compound	symmetry	case	method	remark	result
Cu0.64La0.23Ti0.13 glass	-	-	r2SCAN	a learned potential made the glass; this method failed its lab check	total thermal conductivity at 600 K 9.69 W/(m K)
orthorhombic Cu2NiCa2	Immm	-	r2SCAN	-	bulk elastic modulus 61 GPa
rhombohedral AlFe4VSi2	R-3m	(10-11) surface plane, terminated by Al over Fe, from the bulk band edges	HSE06	-	surface electron affinity (EA) 2.4 eV
orthorhombic HfSr2Se4	Pbam	-	r2SCAN+rVV10	-	c-axis electron effective mass 0.23 m_0; conduction-band effective mass along a 1.8 m_0; effective electron mass in the b direction 3.2 m_0
Ag2CdCl4	I-42m	-	r2SCAN+rVV10	-	energy above the hull (EAH) 101 meV/atom; cohesive energy 2.74 eV per atom; D_calc 4.27 g/cm^3
rhombohedral Mg3CaBa2F12	R-3m	-	r2SCAN shifted to the HSE06 gap	-	long-wavelength index of refraction 1.47; optical dielectric constant 2.15; refractive index at a wavelength of 589 nm 1.47; Δn (long-wavelength limit) 0.006; refractive-index anisotropy at 589 nm 0.006; Vd 96
MgBeSe2	Cm	(010) surface, 5.8 Å film	PET-MAD-S 1.6+D3(BJ) (machine-learned potential)	-	γ_surf 0.6 J m-2
tetragonal GaReGe	I4mm	(110) surface plane	RPBE	-	RPBE adsorption energy of H -0.733 eV
tetragonal Zn3SSe2	I-4m2	+0.8% biaxial strain in the (001) plane	PET-MAD-S 1.6+D3(BJ) (machine-learned potential)	-	V/N 21 Å³/atom
rhombohedral AuLaGe2	R-3m	-	PET-OMat-S (machine-learned potential)	-	polycrystalline shear modulus in the Voigt-Reuss-Hill approximation 26.66 GPa; Young's modulus (Voigt–Reuss–Hill average) 71.91 GPa; elastic stiffness coefficient c11 136.1 GPa; elastic stiffness coefficient c12 71.29 GPa; elastic stiffness coefficient c13 47.13 GPa; elastic stiffness coefficient c33 116.8 GPa
orthorhombic Co6TaHf2Sc3	Cmmm	on the lattice of Sc3Hf2TaIr6	r2SCAN	-	aggregate compressional wave velocity VP 4.563 km/s; polycrystalline shear wave velocity 2.750 km/s; Debye temperature derived from elastic moduli 353.2 K
HgHfSe2	R3m	-	r2SCAN+rVV10	-	conduction-band density-of-states effective mass 1.3 m_0; Nc at 300 K 3.5e+19 cm⁻³; E_CB2 − E_CB1 2.07 eV; mh* 1.0 m_0; hole DOS effective mass 3.8 m_0; Nv at 300 K 1.9e+20 cm⁻³
rhombohedral Re3Si	R-3c	(02-21) surface plane	PBEsol	-	work function φ 4.9 eV
Ti2PdN	Cmcm	-	r2SCAN	-	resistivity–mean free path product along the worst axis 24.8 ×10⁻¹⁶ Ω m²
amorphous Ag0.2Ge0.12Si0.11S0.57	-	-	r2SCAN+rVV10	a learned potential made the glass; this method failed its lab check; its conductivities tend to be low	Allen–Feldman thermal conductivity κAF at T = 600 K 0.232 W/(m K)
rhombohedral Mg2B	R-3m	-	r2SCAN	-	D_calc 2.09 g/cm^3; energy relative to competing phases 19 meV/atom; cohesive energy 3.27 eV per atom; Fermi-level density of states 0.28 per eV per atom